Computed values

| compound | space group | case | theory | result |
|---|---|---|---|---|
| MgLaNi2Ga2 | No. 164 | +2.4% biaxial strain in the (0001) plane, other dimensions held | SevenNet-l3i5 (machine-learned potential) | strain energy per atom 13.91 meV/atom; ⟨σ∥⟩ (tension positive) 4.809 GPa |
| Cs2SeF2Cl4 | No. 139 | +2.25% uniaxial strain along [110] | r2SCAN+SOC | strain energy per atom 0.594 meV/atom; uniaxial stress (+ tensile, − compressive) 0.293 GPa |
| SmYCo | No. 71 | -0.5% biaxial strain in the (100) plane | MACE-MPA-0 (machine-learned potential) | strain energy per atom 0.283 meV/atom; ⟨σ∥⟩ (tension positive) -0.369 GPa |
| FrBe2BO3F2 | No. 155 | +2% biaxial strain in the (0001) plane, other dimensions held | PBEsol | strain energy per atom 8.230 meV/atom; ⟨σ∥⟩ (tension positive) 4.500 GPa |
| B3 BeTe | - | -1.2% biaxial strain in the (110) plane | vdW-DF3-opt1 | strain energy per atom 3.025 meV/atom; ⟨σ∥⟩ (tension positive) -1.684 GPa |
| MnFe2MgN | P4/mmm | +1% biaxial strain in the (001) plane | MACE-MPA-0 (machine-learned potential) | strain energy per atom 2.268 meV/atom; ⟨σ∥⟩ (tension positive) 3.037 GPa |
| Bi2O2Se | No. 139 | +1% uniaxial strain along [100] | AM05 | strain energy per atom 0.654 meV/atom; uniaxial stress (+ tensile, − compressive) 1.213 GPa |
| Th3P4-type Hf3N4 | - | +3% biaxial strain in the (110) plane | r²SCAN | strain energy per atom 19.78 meV/atom; ⟨σ∥⟩ (tension positive) 8.569 GPa |
| rhombohedral graphite (C) | No. 166 | -0.75% uniaxial strain along [11-20] | vdW-DF2 | strain energy per atom 1.625 meV/atom; uniaxial stress (+ tensile, − compressive) -7.285 GPa |
| InGa5P2As4 | Pm | +2.4% biaxial strain in the (001) plane | PET-OMAD-S (machine-learned potential) | strain energy per atom 11.37 meV/atom; ⟨σ∥⟩ (tension positive) 3.192 GPa |
| GaAl2N3 | No. 164 | +2.4% shear strain between [0001] and [1-100] | rMS-RPBEl | strain energy per atom 2.421 meV/atom; τ 3.476 GPa |
| In3Ga4BSb8 | No. 156 | +2.4% uniaxial strain along [11-20] | PBEsol | strain energy per atom 3.083 meV/atom; uniaxial stress (+ tensile, − compressive) 1.504 GPa |